Calculated properties

BEEF-vdW predicts that AgSn5 (Cmmm) (remark: doubtful: it relaxed to a cell whose proportions differ from the given one's by over 8%) has a unit cell volume (Z = 2) of 325.0 Å³.
DFT-r2SCAN predicts that monoclinic Al2 Cu3 Pt7 (C2/m) has a unit cell volume of 683.0 Å³, a number of atoms in the cell of 48 and a volume per atom of 14.23 Å³.
DFT-r2SCAN gives Cu2MnSiS4 (Pmn21) a conventional cell volume (Z = 2) of 294.2 Å³.
SevenNet-0 (machine-learned potential) gives orthorhombic Mg5 Pd2 Sr1 (Immm) a volume of the unit cell of 369.5 Å³ and a number of atoms in the cell of 16.
DFT-r2SCAN predicts that tetragonal H1 Mn1 Si1 Th1 (P4/nmm) has a conventional cell volume (8 atoms) of 127.0 Å³.
DFT-r2SCAN gives L10 AuCu (P4/mmm) a conventional cell volume of 29.52 Å³ and a number of formula units Z of 1.
r²SCAN+U gives tetragonal O8 Si2 Sr2 V1 (P4bm) a unit cell volume of 351.5 Å³ and a number of atoms in the cell of 26.
r²SCAN+rVV10 predicts that triclinic Ba16 Hf8 S35 (P1) has a unit cell volume of 1593 Å³ and a number of atoms in the cell of 59.
DFT-r2SCAN gives tetragonal Ta7 Ti1 (P4/mmm) a cell volume (8 atoms) of 143.9 Å³.
DFT-PBE gives tetragonal Ca1 Cu1 O2 (P4/mmm) a volume of the unit cell (4 atoms) of 48.49 Å³.
SCAN gives Ba2SrPbS4 (P2/m) a unit-cell volume of 240.2 Å³, a number of formula units Z of 1 and a volume per atom of 30.03 Å³.
DFT-PBEsol gives LaIr3Ni2 (P6/mmm) a unit-cell volume (6 atoms) of 95.58 Å³.
PBE+D3(BJ) predicts that cubic Cl1 Na1 O6 Sr2 (Fm-3m) has a unit-cell volume of 470.0 Å³, a number of formula units Z of 4 and a volume per atom of 11.75 Å³.
r²SCAN+rVV10 predicts that orthorhombic Br5 Ge2 Rb1 (Ama2) has a unit cell volume of 1015 Å³ and a number of atoms in the cell of 32.
DFT (LDA) gives A15 Ta3Si (Pm-3n) a cell volume of 127.5 Å³ and a number of atoms in the cell of 8.
DFT-r2SCAN predicts that orthorhombic Mo5 Ni4 Ru6 Ta1 (Fmm2) has a conventional cell volume (64 atoms) of 878.1 Å³.